{"compound": "La4 N2 S3", "space_group": "C2/m", "method": "r2SCAN+rVV10", "mean phonon frequency (La) [cm-1]": 127, "mean phonon frequency (N) [cm-1]": 407, "mean phonon frequency (S) [cm-1]": 198}